Ir3Lu2Os (space group #194) by r2SCAN → unit cell volume (Z = 2) 207.1 Å³
Co2Hf2InIr2Pb (space group #115) by PET-OMat-S (machine-learned potential) → conventional cell volume (Z = 1) 138.7 Å³
theta-TaN (space group P-6m2) by SOGGA → unit-cell volume 21.17 Å³, number of atoms in the cell 2
Ta6WPt (space group I4/mmm) by MACE-MPA-0 (machine-learned potential) → cell volume (Z = 2) 279.9 Å³, volume per atom 17.49 Å³